{"formula": "Cr2 Nb1 S4 Se2", "sg": "Cm", "xc": "rev-vdW-DF2", "remark": "another spin order may be lower", "net magnetisation [μB per formula unit]": 4.70}
{"formula": "C₉H₆EuN₃O₇", "sg": "P-1", "xc": "r²SCAN+rVV10", "net magnetisation [μB per formula unit]": 6.00}
{"formula": "Sc11Mg9Ni4", "sg": "Cmmm", "xc": "r²SCAN+rVV10", "remark": "the magnetic order is undecided", "net magnetisation [μB per formula unit]": 0.00}
{"formula": "BF3", "sg": "P63/m", "xc": "r²SCAN+rVV10", "net magnetisation [μB per formula unit]": 0.00}
{"formula": "Si6C6H7", "sg": "Cm", "xc": "r²SCAN", "net magnetisation [μB per formula unit]": 0.00}
{"formula": "Ge1 O4 Ti1", "sg": "I-4m2", "xc": "r²SCAN", "net magnetisation [μB per formula unit]": 0.00}
{"formula": "Cd3 Mg5 O18 Ta4", "sg": "P3", "xc": "r²SCAN+rVV10", "net magnetisation [μB per formula unit]": 0.00}
{"formula": "spinel Mn2TiO4", "sg": "Fd-3m", "xc": "DFT-LDA", "remark": "not the ground state", "net magnetisation [μB per formula unit]": 10.00}
{"formula": "Cs1 Te2 Zr4", "sg": "Cmcm", "xc": "rev-vdW-DF2", "net magnetisation [μB per formula unit]": 0.00}
{"formula": "Se4 Ta1 W1", "sg": "P-6m2", "xc": "optB86b-vdW", "net magnetisation [μB per formula unit]": 0.00}
{"formula": "Ge3Si", "sg": "I-42d", "xc": "r²SCAN", "net magnetisation [μB per formula unit]": 0.00}
{"formula": "C3 Ti1 Zr2", "sg": "C2/m", "xc": "r²SCAN", "net magnetisation [μB per formula unit]": 0.00}
{"formula": "Ba1 Cu1 F4", "sg": "P4/mbm", "xc": "r²SCAN", "remark": "another spin order may be lower", "net magnetisation [μB per formula unit]": 1.00}
{"formula": "Ca4As2Te", "sg": "I-42d", "xc": "r²SCAN", "net magnetisation [μB per formula unit]": 0.00}
{"formula": "SrMn3O4", "sg": "Cmmm", "xc": "WC", "remark": "another spin order may be lower", "net magnetisation [μB per formula unit]": 11.18}
{"formula": "Hf1 Mg1 O3", "sg": "R-3", "xc": "HSE", "net magnetisation [μB per formula unit]": 0.00}
{"formula": "Hf3 O8 Sn1", "sg": "C2/c", "xc": "r²SCAN", "net magnetisation [μB per formula unit]": 0.00}
{"formula": "Ag1 As1 Cu2 Se4", "sg": "I-42m", "xc": "HSE06+D3", "net magnetisation [μB per formula unit]": 0.00}
{"formula": "C2 K1 O2 V4", "sg": "P-3m1", "xc": "r²SCAN", "net magnetisation [μB per formula unit]": 0.00}
{"formula": "Gd1 Ir6 Ta1", "sg": "Fm-3m", "xc": "GGA-PBE", "net magnetisation [μB per formula unit]": 6.9}
{"formula": "AuSnBO4", "sg": "P1", "xc": "r²SCAN+rVV10", "remark": "the magnetic order is undecided", "net magnetisation [μB per formula unit]": 0.03}
{"formula": "MgNiO2", "sg": "R-3m", "xc": "r²SCAN", "remark": "other calculations of this phase find no net moment", "net magnetisation [μB per formula unit]": 1.96}
{"formula": "L12 CrPd₃", "sg": "Pm-3m", "xc": "PBEsol+SOC", "remark": "not the ground state", "net magnetisation [μB per formula unit]": 2.70}
{"formula": "F1 Ga1 O3 Ti1", "sg": "P4₂/m", "xc": "r²SCAN", "net magnetisation [μB per formula unit]": 0.00}
{"formula": "Br4 Mn1 Rb2", "sg": "Fmmm", "xc": "B1WC", "net magnetisation [μB per formula unit]": 0.00}
{"formula": "TiVO4", "sg": "I-4m2", "xc": "MS2", "net magnetisation [μB per formula unit]": 1.00}
{"formula": "Cu2 Hg1 Se4 Si1", "sg": "I-42m", "xc": "r²SCAN", "net magnetisation [μB per formula unit]": 0.00}
{"formula": "B2 YRh", "sg": "Pm-3m", "xc": "BLYP", "net magnetisation [μB per formula unit]": 0.00}
{"formula": "Ca1 O10 U2 W1", "sg": "P1", "xc": "r²SCAN", "net magnetisation [μB per formula unit]": 0.00}
{"formula": "Cs4NiO4", "sg": "C2/m", "xc": "HSE", "remark": "another spin order may be lower", "net magnetisation [μB per formula unit]": 2.00}
{"formula": "Hf3CoAl2C", "sg": "Fd-3m", "xc": "r²SCAN", "net magnetisation [μB per formula unit]": 0.00}
{"formula": "H2 Li1 Pd1", "sg": "P4/mmm", "xc": "GGA-PBEsol", "net magnetisation [μB per formula unit]": 0.00}